First-principles data

Calculations on TaCl3 [C2/m] with optB86b-vdW yield a magnetic moment of 0.00 μB per formula unit.

Calculations on NbSe₄Zr₂ [C2/m] with r2SCAN meta-GGA yield a total magnetic moment of 0.00 μB per formula unit.

Calculations on Ba₃Mg₂O₁₄Si₄Sr [Cm] with r2SCAN meta-GGA yield a total magnetic moment per formula unit of 0.00 μB.

Calculations on CuAu-I-type MnPt with BLYP yield a net moment of 0.00 μB/formula unit.

Calculations on RhPTe [P213] with r2SCAN meta-GGA yield a total spin moment of 0.00 μB/formula unit.

Calculations on LiMgSr₂ [Fm3̄m] with r2SCAN meta-GGA yield a magnetic moment per formula unit of 0.00 μB.

Calculations on Au₁₁C₁₆PtTa₃Ti₁₇ [P3m1] with r2SCAN meta-GGA yield a net magnetic moment per f.u. of 0.00 Bohr magnetons.

Calculations on CoGa₂Hf₆ [P6̄2m] with DFT (PBE) yield a magnetic moment of 0.00 μB per formula unit.